DFT results

Crystal  Space group  Case  Method  Remark  Result
Ni2HfSb  P6_3/mmc, no. 194  -  r²SCAN  -  rms thermal displacement of Ni atoms parallel to c at 298 K 0.092 Å; square root of the mean-square displacement (MSD) of Ni along an axis normal to c at 298 K 0.082 Å; rms thermal displacement of Hf atoms parallel to c at 298 K 0.064 Å; square root of the mean-square displacement (MSD) of Hf along an axis normal to c at 298 K 0.071 Å; rms thermal displacement of Sb atoms parallel to c at 298 K 0.079 Å; square root of the mean-square displacement (MSD) of Sb along an axis normal to c at 298 K 0.068 Å
ZrNbMn3Zn  P-3m1  double counting: fixed, bands: r2scan, kelvin: 600  r²SCAN+DMFT at 600 K with a fixed double counting  -  magnetic-ion contribution to the states at the poorer edge of the DMFT gap (0 if there is no gap or a wide band sets it) 0.00 %
Ba2NiTeO6  Fm-3m, no. 225  -  r²SCAN+U  -  Ba 5p electron count per atom (filled states) 5.9; centre of gravity of the occupied Ba 5p states with respect to the top of the valence band -10.03 eV; Ni 3d electron count per atom (filled states) 8.2; centre of gravity of the occupied Ni 3d states with respect to the top of the valence band -2.98 eV; Te 5s electron count per atom (filled states) 0.7; centre of gravity of the occupied Te 5s states with respect to the top of the valence band -9.27 eV
Ba2MgSi2O7  P-421m  N on O's site, site 2c at 0 0.5 0.86  r²SCAN with HSE06 band edges  -  ε(+/0) − Ev 1.10 eV; Ec − ε(+/0) 5.17 eV; ε(0/−) − Ev 2.63 eV; Ec − ε(0/−) 3.64 eV
Fe6RhIr  P4/mmm, no. 123  -  r²SCAN  -  computed E_gap with SO coupling 0.00 eV
Na2YAsO4  P2/m, no. 10  -  r²SCAN  -  lowest Γ-point phonon frequency excluding acoustic modes (imaginary reported as negative) -312.7 cm⁻¹; ε∞ (isotropic average) 4.512; direction-averaged n(0) 2.124
Ca2FeRhO6  P-1, no. 2  -  r²SCAN+U  -  computed energy band gap 0.0 eV
Mg3In2Se6  R3  -  PBEsol  doubtful  static dielectric constant 9
Ca3Mo2O7  Cc, no. 9  at 300 K  r²SCAN+U  -  lattice contribution to the thermal conductivity parallel to a 4.3 W/(m K); lattice thermal conductivity along [010] 5.0 W/(m K); lattice thermal conductivity along the c axis 5.6 W/(m K)
InAlPb2  P4/mmm, no. 123  -  PET-MAD-S 1.6 (machine-learned potential)  -  lowest Γ-point phonon frequency excluding acoustic modes (imaginary reported as negative) 25.11 cm⁻¹
Ba2Pd(PO4)2  C2/m  at 600 K  r²SCAN  -  lattice thermal conductivity 1.9 W/(m K); isotope-pure lattice thermal conductivity (LTC) 1.9 W/(m K); lattice thermal conductivity κL for 100 nm grains 1.6 W/(m K); thermal diffusivity of the lattice 0.86 mm²/s; isochoric heat capacity Cv 2.24 MJ/(m³ K); specific-heat-weighted anharmonic phonon linewidth in percent of frequency 4.5
Ta7MnC8  Fm-3m, no. 225  j: 1.05, double counting: fixed, bands: r2scan, kelvin: 600  r²SCAN+DMFT at 600 K with J = 1.05 eV and a fixed double counting, paramagnetic  -  paramagnetic DMFT band gap 0.0 eV; maximum persistent local moment μ_loc (one Cartesian component, paramagnetic DMFT) 3.58 μ_B; maximum DMFT instantaneous local moment √⟨m_z²⟩ 3.79 μ_B